Calculated properties

Mg1 Ni1 Y1 (C2/m, monoclinic) / r2SCAN / ΔHf: -0.27 eV/atom
Ga6 In1 Mg6 (Immm, orthorhombic) / r2SCAN / number of electrons in occupied 4p states per Ga atom: 2.6 / centroid of the occupied Ga 4p PDOS (EF = 0): -3.50 eV
As1 Ba1 Bi1 Cu1 (P4/nmm, tetragonal) / r2SCAN+rVV10 / density of electronic states at εF: 0.51 per eV per atom
Ba2 O4 Pd1 (I4/mmm, tetragonal) / r2SCAN / VLT (10 nm film): 77 % / hyperbolic bandwidth: 0.84 eV / ⟨ε2^inter⟩ (800–2500 nm): 3.6
tantalum pentafluoride (C2/m, monoclinic) / r2SCAN+rVV10 / C11: 46.7 GPa / C12: 10.3 GPa / C13: 6.4 GPa / C22: 45.1 GPa / C23: 9.0 GPa / C33: 38.8 GPa
As1 Cd1 P1 (Pna21, orthorhombic) / HSE06 / computed min. direct gap: 1.94 eV
Hg1 In1 La1 S3 (Cmcm, orthorhombic), uniaxially strained by +0.5% along [100] / r2SCAN / cell parameter a: 4.300 angstrom / lattice constant b: 14.75 angstrom / lattice parameter c: 10.76 angstrom / ρ: 5.359 g/cc / average distance from each atom to its closest neighbor: 2.593 angstrom / shortest bond length from In to its first coordination sphere: 2.776 angstrom
Ge3N4 (P31c), +3.6% biaxial strain in the (11-20) plane, other dimensions held / PBEsol / energy relative to the unstrained structure: 39.31 meV atom⁻¹ / average in-plane stress (tensile positive): 13.10 GPa